At the DFT (r2SCAN) level, Sc<sub>4</sub>P<sub>3</sub>Te [R-3m] shows a magnetic moment of 0.00 μB per formula unit.
At the DFT-PBE level, Re<sub>3</sub>Ta<sub>2</sub>O<sub>15</sub> [R-3m] shows a magnetic moment of 0.00 μB per formula unit.
At the DFT-PBE level, LiCo6Pb4 [R-3m] shows a magnetic moment of 0.00 μB per formula unit.
At the DFT (r2SCAN) level, Ga<sub>2</sub>CuLa [Cmcm] shows a magnetic moment of 0.00 μB per formula unit.
At the DFT (r2SCAN) level, ZnAs (zinc monoarsenide) [Pbca] shows a magnetic moment of 0.00 μB per formula unit.
At the hybrid DFT (HSE06) level, BeKAs [C2/m] shows a magnetic moment of 0.00 μB per formula unit.
At the DFT (r2SCAN) level, RuCaO<sub>4</sub> [I4<sub>1</sub>/a] shows a magnetic moment of 0.00 μB per formula unit.
At the DFT (r2SCAN) level, Pd<sub>2</sub>NaSi<sub>2</sub> [I4/mmm] shows a magnetic moment of 0.00 μB per formula unit.
At the DFT (r2SCAN) level, Ga4Si3P3N13 [P-43n] shows a magnetic moment of 0.00 μB per formula unit.
According to DFT (r2SCAN), FePO<sub>4</sub> (iron phosphate) [P1] has a magnetic moment of 0.00 μB per formula unit.
According to DFT-PBEsol, TiN (titanium nitride) has a magnetic moment of 0.00 μB per formula unit.
At the r2SCANh level, CsAlO2 [Fd-3m] shows a magnetic moment of 0.00 μB per formula unit.
At the HSE06+D3(BJ) level, V<sub>2</sub>WS<sub>4</sub>Se<sub>2</sub> [P-6m2] (remark: another spin order may be lower) shows a magnetic moment of 2.10 μB per formula unit.
According to DFT (r2SCAN), Be<sub>2</sub>CuBS<sub>4</sub> [I-42m] has a magnetic moment of 0.00 μB per formula unit.
At the r2SCAN+D4 level, Si<sub>2</sub>H<sub>6</sub>ICl [Cm] shows a magnetic moment of 0.00 μB per formula unit.
At the PBE+U level, MnCu<sub>2</sub>O<sub>4</sub> [Imma] shows a magnetic moment of 3.58 μB per formula unit.